When Rh₅Zn₄Al (P4/mmm) is calculated with DFT (r2SCAN), the average Rh Bader charge is -0.79 e, the average Zn Bader charge is 0.46 e and the average Al Bader charge is 2.09 e.